DFT results

[r²SCAN] Sc3AgGa2 (space group P4/mmm): volume of the unit cell = 114.6 Å³, number of formula units Z = 1
[r²SCAN] LiTiIrSn (space group F4̄3m): volume of the unit cell (16 atoms) = 247.4 Å³
[PET-OMat-S+D3(BJ) (machine-learned potential)] wurtzite ZnTe: volume of the unit cell = 112.9 Å³, number of atoms in the cell = 4
[HSE] ScOs2 (space group P63/mmc): volume of the unit cell (12 atoms) = 195.6 Å³